Calculated properties

Ba2SrInGaSn2 in P1, triclinic by MACE-MPA-0 (machine-learned potential) → cell volume 497.5 Å³, number of formula units Z 2, volume per atom 35.54 Å³
Co4Zn in I4/m, tetragonal by MACE-MPA-0 (machine-learned potential) → volume of the conventional unit cell 115.1 Å³, number of formula units Z 2
KLiO2 in P6_3/mmc, hexagonal by r²SCAN → volume of the unit cell 101.9 Å³, number of formula units Z 2
BiSbS3 in C2/m by r²SCAN → unit-cell volume (20 atoms) 549.0 Å³, volume per atom 27.45 Å³